According to r2SCAN+rVV10 shifted to the HSE06 gap, monoclinic C13H12N4O3S (P21/m, No. 11) has a refractive index n along [010] at λ = 589 nm of 1.54, an index of refraction at 589 nm along a principal axis tilted 43° from a of 1.98 and a n (λ = 589 nm, E at 35° to c) of 2.75.
According to DFT-r2SCAN, tetragonal Ir4InB4 (P42/n, No. 86) has a Vzz(In) of 30.4 ×10²¹ V/m², an asymmetry parameter of the electric field gradient at In of 0.00, a magnitude of e²qQ/h at the In site of 567 MHz, a position of the highest-frequency peak in the indium NQR spectrum of 94.5 MHz and a Vzz(B) of 1.74 ×10²¹ V/m².
At the DFT-r2SCAN level, TbWO4Br (P-1) shows an average QTAIM atomic volume of Tb of 14.4 Å³, an average QTAIM atomic volume of W of 11.1 Å³, an average QTAIM atomic volume of O of 16.0 Å³ and an average QTAIM atomic volume of Br of 35.7 Å³.
According to DFT-r2SCAN, tetragonal Ti3Mn4Ga (P4/mmm, No. 123) has a 4p-projected electron count per Ga site in the occupied bands of 2.7 and an EF-referenced center of mass of the occupied Ga 4p partial DOS of -3.55 eV.
According to r2SCAN+rVV10, La5GaSe8 (I-4) has a closest La–Se contact distance of 3.01 angstrom and a closest Ga–Se contact distance of 3.09 angstrom.
According to PET-OMat-S (machine-learned potential), tetragonal PdCoIn4 (P4/mmm, No. 123) has a bulk modulus K of 78 GPa.
At the r2SCAN+rVV10 level, C15H14N4O (P21) shows an average volume per atom of 9.6 Å³ per atom.
At the r2SCAN+U level, triclinic CrVO3 (P1, No. 1) shows an elastic stiffness constant C11 of 362 GPa, an elastic stiffness constant C12 of 171 GPa, an elastic stiffness constant C13 of 151 GPa, an elastic stiffness constant C22 of 364 GPa, an elastic stiffness constant C23 of 151 GPa and an elastic stiffness constant C33 of 382 GPa.
According to r2SCAN+U, SrCr2(SeO3)4 (P2/m) has an elastic stiffness constant C46 of -2.6 GPa.
At the DFT-r2SCAN level, trigonal Ru3ZnSi2 (P-3m1, No. 164) shows a formation energy from the elements of -0.50 eV per atom.
According to MS2, tetragonal Ba2Sc2O5 (P4/mmm, No. 123) (at 9 GPa) (remark: doubtful) has a directionally averaged hole effective mass (harmonic mean) of 1.083 m0.
At the DFT-r2SCAN level, rhombohedral RbNa2InF6 (R3, No. 146) shows an electron band mass of 0.63 m0.